Computed values

Q: What does DFT (LDA) give for Co2NiGa (space group P4/mmm) (remark: other calculations of this phase find no net moment)?
A: The net moment is 2.68 μB/formula unit.

Task: estimate the DFT (r2SCAN) result for cubic VMnRu2 intermetallic (space group Fm-3m, #225).
Answer: total spin moment 4.06 μB per formula unit